Simulation summary

[AM05] tetragonal Se1 Sr2 Te1 in P4/mmm: volume of the unit cell = 121.4 Å³, number of formula units Z = 1, volume per atom = 30.35 Å³
[r2SCAN] orthorhombic Cu4 La1 Sr1 in Pmmm: volume of the unit cell = 127.8 Å³, number of formula units Z = 1, volume per atom = 21.30 Å³